Calculated properties

With r²SCAN, we obtain for ZnNbO3F (space group C2/m) an average Bader charge of Zn of 1.46 e, an average Bader charge of Nb of 2.84 e, an average Bader charge of O of -1.17 e and an average Bader charge of F of -0.78 e.

Calculations on Zr₂Mn₃Al intermetallic (space group C2/m) with r²SCAN yield a single-crystal elastic constant C44 of 73.3 GPa, a single-crystal elastic constant C55 of 76.2 GPa, a single-crystal elastic constant C66 of 85.3 GPa, a single-crystal elastic constant C15 of -6.2 GPa, a single-crystal elastic constant C25 of 3.8 GPa and a single-crystal elastic constant C35 of 4.0 GPa.

Calculations on BaFe2Se3 (space group Pmc21) (at 300 K) with r2SCAN+rVV10 yield a lattice thermal conductivity κL in the a direction of 0.98 W/mK, a κph ∥ b of 0.41 W/mK and a κL,c of 0.35 W/mK.

Calculations on Ge₂Si₄V₃ (space group C2) with PBEsol yield an atomic volume of 13.1 A^3/atom.

With r²SCAN, we obtain for GaO₃Si (space group P3̄1m) a formation energy relative to the convex hull of 59 meV/atom, an E_coh per atom of 5.67 eV/atom and a crystallographic density Dx of 4.24 g cm⁻³.

With r²SCAN, we obtain for KSbF4 (space group Pmmn) a single-crystal elastic constant C44 of 6.3 GPa, a single-crystal elastic constant C55 of 20.2 GPa and a single-crystal elastic constant C66 of 17.9 GPa.

With r2SCAN+rVV10, we obtain for copper tantalum niobium sulfide (CuTaNbS₄) (space group P3m1) a D(EF) of 0.32 per eV per atom.

Calculations on holes in La2Bi4O9 (space group C2) with r2SCAN with spin–orbit coupling yield a S (900 K, doping 1e+18 cm⁻³) of 719 μV K⁻¹, a S (900 K, doping 1e+19 cm⁻³) of 520 μV K⁻¹, a S (900 K, doping 1e+20 cm⁻³) of 321 μV K⁻¹ and a S (900 K, doping 1e+21 cm⁻³) of 115 μV K⁻¹.

With r²SCAN, we obtain for Ta3W2Mo (space group P4/mmm) a D(EF) of 0.72 per eV per atom.

Calculations on TaPt2Se3Te3 (space group P3m1) (on the lattice of VPt2Se3Te3) with r2SCAN+D3(BJ) yield an electronic DOS in a window of about ±0.2 eV centered on the Fermi energy of 0.400 states/eV per atom.

Calculations on uranium titanium iodide (UTiI₆) (space group C2/m) with r2SCAN+U+rVV10 yield a net magnetic moment μ of 0.50 μ_B/atom.

With optB88-vdW, we obtain for Pt substituting for Ag in Sr6AgCu (space group P-31c) (1 in 4) (remark: doubtful: it includes the strain energy of another functional's geometry) a ΔE_sub of -1.83 eV.

With r²SCAN, we obtain for ZrCo2Si2 (space group P4/nmm) a net magnetic moment μ of 0.00 μ_B/atom.

Calculations on the (110) surface of Zr2N (space group P42/mnm) (ending in Zr over Zr2N2) with r²SCAN yield a surface energy of 2.17 J m⁻².

With r²SCAN, we obtain for scandium niobium arsenide (ScNbAs₂) (space group R3m) a modulus of elasticity in shear of 75.4 GPa, an E of 188 GPa, a Poisson ratio of 0.25, a crystallographic density Dx of 6.28 g cm⁻³, a K of 123 GPa and a universal anisotropy index A^U of 0.55.

With SCAN, we obtain for HfRuCuSi2 (space group I-4m2) (+0.75% biaxial strain in the (001) plane) an electronic DOS in a window of about ±0.2 eV centered on the Fermi energy of 0.619 states/eV per atom.

With HSE06, we obtain for F-43m AlAs(110) on F-43m GaP(110) a VBO (film − the substrate) of 0.10 eV.

With r2SCAN with spin–orbit coupling, we obtain for lutetium iron boride (LuFe₂B₂) (space group I4/mmm) an iron orbital moment m_orb for S ∥ c of 0.030 μB, a Fe orbital magnetic moment (spin quantization axis along a) of 0.039 μB and a B orbital magnetic moment (spin quantization axis along a) of -0.002 μB.

Calculations on Br₂Ga₂GeSe₂ (space group R3̄m) with r2SCAN+rVV10 yield a modulus of elasticity in shear of 15 GPa and an E of 37 GPa.

With r²SCAN, we obtain for SrAuIn6 (space group P4/mmm) an unscreened Drude plasma frequency ħω_p of 5.14 eV, a minimum unscreened ħω_p over polarizations of 4.02 eV, an energy of the lowest-lying plasmon of 11.00 eV, a quasi-static Q_LSPR (−ε1/ε2) at 633 nm of 0.30, a solar absorptance of an opaque sample of 33 % and a luminous transmittance T_lum for a 10 nm thin film of 17 %.

With r2SCAN+U, we obtain for iron titanium fluoride (FeTiF₆) (space group P1̄) an electron effective mass along a direction 20° from [011] of 19 mₑ and an electron effective mass along a direction 23° from [011̄] of 38 mₑ.

Calculations on electrons in Nb2O3 (space group C2/c) with r2SCAN with spin–orbit coupling (remark: The undoped crystal's own electrons and holes change the coefficient by 10 μV/K or more up to 10²¹ per cm³ at 300 K, up to 10²¹ at 600 K and up to 10²¹ at 900 K, and the second set's often at heavier doping and lower temperature too. Those values, of which some even have their sign reversed, hang on the overlap, and on giving electrons and holes the same relaxation time. r2SCAN can close a real gap. HSE06 gives these bands no gap) yield a S (900 K, doping 1e+18 cm⁻³) of -1 μV K⁻¹, a S (900 K, doping 1e+19 cm⁻³) of -1 μV K⁻¹, a S (900 K, doping 1e+20 cm⁻³) of -2 μV K⁻¹ and a S (900 K, doping 1e+21 cm⁻³) of -6 μV K⁻¹.

With HSE06 with spin–orbit coupling, we obtain for calcium arsenide (Ca₂As) (space group I4/mmm) a Seebeck coefficient at zero doping and 300 K with 1/τ(E) ∝ DOS(E) of -646 μV K⁻¹, a Seebeck coefficient at zero doping and 600 K with 1/τ(E) ∝ DOS(E) of -361 μV K⁻¹ and a Seebeck coefficient at zero doping and 900 K with 1/τ(E) ∝ DOS(E) of -264 μV K⁻¹.

When K3NaSn3Se8 (tetragonal) is measured, the density is 4.155 g/cm³ (calculated from X-ray cell). With r2SCAN+rVV10, we obtain for potassium sodium tin selenide (K₃NaSn₃Se₈) (space group P4/nbm) a crystallographic density Dx of 4.17 g cm⁻³, an energy above the lowest-energy combination of other phases of -1 meV/atom and an E_coh per atom of 3.32 eV/atom.